DFT results

Formula	Symmetry	Functional	Unit cell volume (18 atoms) [Å³]
Pb3AgZr5	P6_3/mcm	r2SCAN	404.1